Calculated properties

Calculations on GaGeLa [Cc] with DFT-r2SCAN yield an E_above_hull of 8 meV atom⁻¹, an E_coh per atom of 4.40 eV/atom, a D(EF) of 0.20 per eV per atom, a band-structure Sommerfeld coefficient γ_band of 1.38 mJ/(mol K²) and a density of 6.65 g/cm^3.